Simulation summary

crystal & space group & case & functional & remark & result \\
\hline
monoclinic NaInCr$_{2}$O$_{8}$·2H$_{2}$O & C2/m & n-type carriers & r2SCAN + spin-orbit coupling & - & Seebeck coefficient (1e+18 cm⁻³ doping, 600 K) -800 uV/K; Seebeck coefficient (1e+19 cm⁻³ doping, 600 K) -602 uV/K; Seebeck coefficient (1e+20 cm⁻³ doping, 600 K) -404 uV/K; Seebeck coefficient (1e+21 cm⁻³ doping, 600 K) -204 uV/K \\
Cd3Te2S & P3m1 & electrons & HSE06 + spin-orbit coupling & - & Seebeck coefficient (1e+18 cm⁻³ doping, 600 K) -326 uV/K; Seebeck coefficient (1e+19 cm⁻³ doping, 600 K) -150 uV/K; Seebeck coefficient (1e+20 cm⁻³ doping, 600 K) -50 uV/K \\
tetragonal CaCu$_{2}$F$_{8}$ & I422 & holes in the valence band & r2SCAN + spin-orbit coupling & The undoped crystal's own electrons and holes change the coefficient by 10 μV/K or more up to 10¹⁸ per cm³ at 900 K, and the second set's often at heavier doping and lower temperature too. Those values hang on the gap, and on giving electrons and holes the same relaxation time. r2SCAN usually makes a gap too narrow. HSE06 gives these bands a gap of 3.84 eV; The holes are so heavy that they may hop rather than move in bands, which the calculation assumes & Seebeck coefficient (1e+18 cm⁻³ doping, 600 K) 855 uV/K; Seebeck coefficient (1e+19 cm⁻³ doping, 600 K) 656 uV/K; Seebeck coefficient (1e+20 cm⁻³ doping, 600 K) 458 uV/K; Seebeck coefficient (1e+21 cm⁻³ doping, 600 K) 259 uV/K \\
tetragonal Au$_{2}$CaO$_{4}$ & I4$_{1}$/a & holes in the valence band & r2SCAN + spin-orbit coupling & - & Seebeck coefficient (1e+18 cm⁻³ doping, 600 K) 784 uV/K; Seebeck coefficient (1e+19 cm⁻³ doping, 600 K) 587 uV/K; Seebeck coefficient (1e+20 cm⁻³ doping, 600 K) 392 uV/K; Seebeck coefficient (1e+21 cm⁻³ doping, 600 K) 221 uV/K \\
rhombohedral ZrS$_{2}$ (zirconium(IV) sulfide) & R-3m & holes in the valence band & r2SCAN + spin-orbit coupling & The undoped crystal's own electrons and holes change the coefficient by 10 μV/K or more up to 10¹⁸ per cm³ at 900 K, and the second set's often at heavier doping and lower temperature too. Those values hang on the gap, and on giving electrons and holes the same relaxation time. r2SCAN usually makes a gap too narrow. HSE06 gives these bands a gap of 1.62 eV & Seebeck coefficient (1e+18 cm⁻³ doping, 600 K) 660 uV/K; Seebeck coefficient (1e+19 cm⁻³ doping, 600 K) 462 uV/K; Seebeck coefficient (1e+20 cm⁻³ doping, 600 K) 265 uV/K; Seebeck coefficient (1e+21 cm⁻³ doping, 600 K) 97 uV/K \\
orthorhombic CaCuLaSSe$_{2}$ & Cmcm & n-type carriers & r2SCAN + spin-orbit coupling & - & Seebeck coefficient (1e+18 cm⁻³ doping, 600 K) -566 uV/K; Seebeck coefficient (1e+19 cm⁻³ doping, 600 K) -368 uV/K; Seebeck coefficient (1e+20 cm⁻³ doping, 600 K) -180 uV/K; Seebeck coefficient (1e+21 cm⁻³ doping, 600 K) -50 uV/K \\
rhombohedral Ba$_{4}$O$_{6}$Zr & R-3c & n-type carriers & HSE06 + spin-orbit coupling & The electrons are so heavy that they may hop rather than move in bands, which the calculation assumes & Seebeck coefficient (1e+18 cm⁻³ doping, 600 K) -791 uV/K; Seebeck coefficient (1e+19 cm⁻³ doping, 600 K) -593 uV/K; Seebeck coefficient (1e+20 cm⁻³ doping, 600 K) -394 uV/K; Seebeck coefficient (1e+21 cm⁻³ doping, 600 K) -191 uV/K \\
orthorhombic ordered Rb$_{0.5}$Li$_{0.5}$Br & Cmcm & holes in the valence band & HSE06 + spin-orbit coupling & - & Seebeck coefficient (1e+18 cm⁻³ doping, 600 K) 729 uV/K; Seebeck coefficient (1e+19 cm⁻³ doping, 600 K) 531 uV/K; Seebeck coefficient (1e+20 cm⁻³ doping, 600 K) 333 uV/K; Seebeck coefficient (1e+21 cm⁻³ doping, 600 K) 138 uV/K \\